{"compound": "hexagonal Ni₇Si₄", "space_group": "P6̄m2", "method": "rSCAN", "volume of the conventional unit cell (Z = 1) [Å³]": 123.1}
{"compound": "CaYCdIn", "space_group": "F-43m", "method": "DFT-r2SCAN", "volume of the conventional unit cell (16 atoms) [Å³]": 431.0}
{"compound": "tetragonal Fe₃Ni", "space_group": "P4/mmm", "method": "DFT-r2SCAN", "volume of the conventional unit cell [Å³]": 46.36, "number of formula units Z": 1, "volume per atom [Å³]": 11.59}
{"compound": "tetragonal Ba₅P₂OSe", "space_group": "P4/mmm", "method": "MACE-MPA-0 (machine-learned potential)", "volume of the conventional unit cell [Å³]": 308.3, "number of atoms in the cell": 9}